Simulation summary

[PBE0] LiBeBO3 [P-1]: total magnetic moment per formula unit = 0.00 μB
[DFT (PBE)] Ga2Ni3Cr2B2 [Cmmm]: total magnetic moment per formula unit = 0.00 μB
[r2SCAN meta-GGA] CdMn3N [Pm-3m] (remark: not the ground state): total magnetic moment per formula unit = 10.47 μB
[r²SCANh] YBiO4 [P21/c]: total magnetic moment per formula unit = 0.00 μB
[HSE12] TaFeTeSe2 [Pm] (remark: not the ground state): total magnetic moment per formula unit = 3.0 μB
[r2SCAN meta-GGA] Ga2In4AuPd2 [C2/m]: total magnetic moment per formula unit = 0.00 μB
[r²SCAN+rVV10] Ni2PtSn4 [C2/m]: total magnetic moment per formula unit = 0.00 μB
[r²SCAN+U] Ti6FeSbO16 [Pmmm]: total magnetic moment per formula unit = 0.00 μB
[r²SCAN+rVV10] In2AuCuTe4 [P-42m]: total magnetic moment per formula unit = 0.00 μB
[DFT (PBEsol)] Pd3MgLu2 [P4/mmm]: total magnetic moment per formula unit = 0.00 μB
[r2SCAN meta-GGA] CsNi2Te2 [I4/mmm] (remark: the magnetic order is undecided): total magnetic moment per formula unit = 1.57 μB
[r²SCAN+rVV10] Ag3TeS [P-1]: total magnetic moment per formula unit = 0.00 μB
[r²SCAN+rVV10] AlAgTlF7 [Imma]: total magnetic moment per formula unit = 0.00 μB
[N12] Ag3Ti2 [I4/mmm] (remark: another spin order may be lower): total magnetic moment per formula unit = 1.03 μB
[r²SCAN+U] AgCrVO4 [P-1]: total magnetic moment per formula unit = 2.00 μB
[r²SCAN+rVV10] Nb2Ba3S7 [I4/mmm]: total magnetic moment per formula unit = 0.00 μB
[r²SCAN+U] Ba4CaCu2Fe4F28 [C2]: total magnetic moment per formula unit = 0.00 μB
[r2SCAN meta-GGA] BeRaSiS4 [I222]: total magnetic moment per formula unit = 0.00 μB
[r2SCAN meta-GGA] Ti4WC4N [R-3m]: total magnetic moment per formula unit = 0.00 μB
[HSE06 hybrid DFT] SnEu3SeTe3 [R3m] (remark: another spin order may be lower): total magnetic moment per formula unit = 21.00 μB
[r2SCAN meta-GGA] FeNiSe2 [P-4m2] (remark: not the ground state): total magnetic moment per formula unit = 3.27 μB
[r²SCANh] Ti7HfO16 [P1]: total magnetic moment per formula unit = 0.00 μB
[DFT (PBEsol)] Ru3Al2Co7 [P3m1] (remark: another spin order may be lower): total magnetic moment per formula unit = 7.75 μB
[optPBE-vdW] CoNi2Cu [P4/mmm]: total magnetic moment per formula unit = 2.72 μB
[r2SCAN meta-GGA] Cu3Ag5S4 [R-3m]: total magnetic moment per formula unit = 0.00 μB
[r2SCAN meta-GGA] Al3AuRu2 [P4/mmm]: total magnetic moment per formula unit = 0.00 μB
[r2SCAN meta-GGA] Sc2Pd4GaGe [P4/mmm]: total magnetic moment per formula unit = 0.00 μB
[r2SCAN meta-GGA] Sc3MgS4 [Pm-3m]: total magnetic moment per formula unit = 0.00 μB
[r2SCAN meta-GGA] lithium monoboride [P6_3/mmc]: total magnetic moment per formula unit = 0.00 μB
[r²SCAN+rVV10] NbTa3Ti4Ga4O24 [Pm]: total magnetic moment per formula unit = 0.00 μB
[vdW-DF3-opt2] gold(III) phosphate [Ibam]: total magnetic moment per formula unit = 0.00 μB
[rev-vdW-DF2] AgPtPd2 [Cmmm]: total magnetic moment per formula unit = 0.00 μB